DFT results

1. VW2Ru9 (P4/mmm): r²SCAN interband ε2 (0.5 eV) 117, interband ε2 (0.75 eV) 55, interband ε2 (1 eV) 62, interband ε2 (1.25 eV) 52, interband ε2 (1.5 eV) 54, interband ε2 (2 eV) 38
2. monoclinic Sr2(OH)2IBr (Cm): r²SCAN electrons per atom (filled shells, O 2p) 5.2, band centre from the valence band top (filled shells, O 2p) -2.16 eV, electrons per atom (filled shells, H 1s) 0.3, band centre from the valence band top (filled shells, H 1s) -4.89 eV, electrons per atom (filled shells, I 5p) 5.7, band centre from the valence band top (filled shells, I 5p) -0.91 eV
3. tetragonal Ca2Pt4InSi3 (P-4m2): r²SCAN (remark: metallic, and in good metals electrons carry most of the heat) bulk over shear modulus 4.17, longitudinal sound speed 4.21 km/s, transverse sound speed 1.79 km/s, mean sound speed 2.03 km/s, Debye temperature 228 K, minimum lattice thermal conductivity 0.62 W/(m K)
4. alpha-CoV2O6 (C2/m), (201) surface: r2SCAN+U+rVV10 surface energy 0.79 J/m2
5. PtTeS on WTeSe: r2SCAN+rVV10 with HSE06 band edges (remark: unreliable, as it has next to no gap; this method failed a lab check: barrier for holes) hole barrier from the lower sheet into the upper 0.914 eV
6. Pt3Al (Pm-3m): GW (G0W0@PBEsol) calculated band gap 0.00 eV
7. tetragonal NiPt9Al2 (P4/mmm): r²SCAN site moments (Ni) 1.08 μB
8. orthorhombic AgNbSe3 (Cmcm): HSE energy of formation -0.66 eV/atom
9. tetragonal HfPdPt6 (P4/mmm): r²SCAN resistivity times mean free path along worst axis 9.22 ×10⁻¹⁶ Ω m²
10. tetragonal CaIrP (I41md): SevenNet-l3i5 (machine-learned potential) volume 19.6 Å³/atom
11. amorphous SiO2/largely crystalline HfO2 with an oxide layer of 50% Be and 50% Ho, at 10.9×10¹⁴ cations/cm²: r2SCAN with HSE06's opening (remark: a learned potential made the glass; this method failed its lab check; 4f levels left out) calculated slab gap 5.002 eV
12. olivine-type Mg2GeSe4: r²SCAN net moment 0.00 μB/atom
13. monoclinic BaMo3(BO3)4 (C2): r2SCAN+U elastic constant (C46) -9.4 GPa
14. tetragonal Cd2La3In (P4/mmm): SevenNet-0 (machine-learned potential) bulk modulus 44 GPa
15. NiBr2 (0001)/CdZnTe2 (112) [zincblende (110)] heterojunction: r2SCAN+rVV10 with HSE06 band edges valence offset (film less substrate) -1.78 eV, conduction offset (film less substrate) -0.03 eV
16. triclinic C10H6N2O4S (P-1): HSE calculated band gap 2.45 eV
17. Cd4SnS5 (I4/mmm): HISS density of states within about 0.2 eV of the Fermi level 0.054 states/eV per atom
18. triclinic BaAg2GeSSe3 (P1), -2% uniaxial strain along [100]: HSE lowest optical phonon at the zone centre (negative if imaginary) 28.99 cm⁻¹
19. hexagonal ZnTe (P63mc), valence-band holes: r2SCAN + SOC Seebeck coefficient at 900 K (doping 1e+18 per cm³) 599 μV/K, Seebeck coefficient at 900 K (doping 1e+19 per cm³) 401 μV/K, Seebeck coefficient at 900 K (doping 1e+20 per cm³) 212 μV/K, Seebeck coefficient at 900 K (doping 1e+21 per cm³) 74 μV/K
20. hexagonal Hf2MnZn3 (P63/mmc): r²SCAN net moment 0.24 μB/atom
21. tetragonal CaAg2V4O12 (P4/nbm): r²SCAN rms displacement along one axis at 0 K (Ag) 0.046 Å, rms displacement along one axis at 0 K (Ca) 0.050 Å, rms displacement along one axis at 0 K (V) 0.041 Å, rms displacement along one axis at 0 K (O) 0.064 Å
22. MoO3/ZnPS3 heterobilayer: r2SCAN+rVV10 (remark: unreliable, as it has next to no gap) binding energy 9.45 meV/Å², spacing 3.04 Å, interface dipole 0.365 eV
23. Zr2Rh2Ge (C2/c): r²SCAN mean Bader basin volume (Zr) 14.1 Å³, mean Bader basin volume (Rh) 20.1 Å³, mean Bader basin volume (Ge) 18.5 Å³
24. orthorhombic BaYAgTeSe2 (Cmcm): r2SCAN + SOC undoped Seebeck coefficient (600 K) 100 μV/K, undoped Seebeck coefficient (900 K) 17 μV/K
25. cubic MnPb (P213): HSE net moment 2.14 μB/atom
26. monoclinic RbNaNpCl5 (C2/c): r2SCAN+rVV10 site moments (Np) 3.68 μB
27. Fm-3m Mg2Si(110) on Ibam Ba2ZnAs2(010): r2SCAN+rVV10 with HSE06 band edges valence offset (film less substrate) 0.315 eV, conduction offset (film less substrate) -0.264 eV
28. orthorhombic ordered ScSe0.2S0.8 (Immm): r²SCAN energy of formation -2.04 eV/atom
29. hexagonal Na3Ca3GaP4 (P63mc), at 300 K: r²SCAN cubic forces at classical thermal displacements percent of harmonic 20, four phonon percent of heat carrying phonons scattering 7, tunnelling percent of conductivity 20
30. BaPb3-type YAl3, (01-12) surface, 2 Al termination above YAl: r²SCAN work function 4.17 eV
31. Sb2Te (Cmcm): r2SCAN+rVV10 unscreened plasma energy of free electrons 7.77 eV, least unscreened plasma energy over polarisations 6.87 eV, lowest plasmon 5.45 eV, plasmonic quality −ε1/ε2 at 633 nm 2.6, sunlight absorbed by an opaque piece 11 %, daylight through a 10 nm film 20 %
32. monoclinic SbF5 (C2/c), electrons in the conduction band: r2SCAN + SOC Seebeck coefficient at 300 K (doping 1e+18 per cm³) -471 μV/K, Seebeck coefficient at 300 K (doping 1e+19 per cm³) -276 μV/K, Seebeck coefficient at 300 K (doping 1e+20 per cm³) -108 μV/K, Seebeck coefficient at 300 K (doping 1e+21 per cm³) -28 μV/K